Calculated properties

Within PET-OMAD-S (machine-learned potential), zinc tin diarsenide (Amm2, No. 38) is found to have a unit cell volume of 801.8 Å³, a number of atoms in the cell of 32 and a volume per atom of 25.06 Å³. CoNiGeSi (P21) was studied in GGA-PBE, where its unit cell volume equals 95.60 Å³ and its number of atoms in the cell equals 8. Al6Ni5Ru (Cmmm, No. 65) was studied in r²SCAN, where its unit cell volume (24 atoms) equals 288.5 Å³ and its volume per atom equals 12.02 Å³. Cd5Zn19O24 (Pmm2) was studied in HSE, where its unit cell volume (Z = 1) equals 611.5 Å³ and its volume per atom equals 12.74 Å³.